Computed values

Compound	Space group	Theory	Remark	Result
Ca2PtNiGe2	P-4m2	AM05	-	cell volume 118.3 Å³; number of atoms in the cell 6
Ge2Hf3Ru3Si	P-62m	HISS	-	volume of the conventional unit cell (9 atoms) 140.9 Å³
ZrPt2Si2	Fmmm	MACE-MPA-0 (machine-learned potential)	doubtful	unit cell volume (20 atoms) 318.8 Å³
AlMoTiW	F-43m	EAM (force field)	-	unit cell volume (16 atoms) 271.4 Å³
GdNiSb	F-43m	MACE-MPA-0 (machine-learned potential)	-	conventional cell volume 263.8 Å³; number of formula units Z 4
SrB2C2	I4/mcm	r2SCAN+rVV10	-	unit cell volume 235.8 Å³; number of atoms in the cell 20
NbO5Ta	I4mm	GGA-PBEsol	-	unit cell volume 263.4 Å³; number of atoms in the cell 14
SrSc3As3	P4/mmm	r²SCAN	-	unit cell volume (Z = 1) 174.4 Å³
Cu2In2Sr	I4/mmm	r2SCAN+rVV10	-	volume of the conventional unit cell (10 atoms) 216.7 Å³
ReTe2	P21/c	r2SCAN+rVV10	-	unit-cell volume (12 atoms) 275.9 Å³
GeIrNiSi	Pmc21	HISS	-	cell volume (8 atoms) 107.9 Å³
Ta3Cu	P4/mmm	r²SCAN	-	cell volume V 65.88 Å³; number of formula units Z 1; volume per atom 16.47 Å³